DFT results

Compound  Space group  System  Functional  Isochoric heat capacity [MJ/(m³ K)]
CsCdP3O9  Pnma  at 300 K  DFT (r2SCAN)  1.68